In2Ag2GeS6 (Cc, no. 9) was studied in r²SCAN, where its shallow-donor binding energy in the hydrogenic effective-mass approximation equals 36.2 meV, its effective Bohr radius of a hydrogenic donor equals 19.7 Å and its ε_static (point-charge screening) equals 10.1.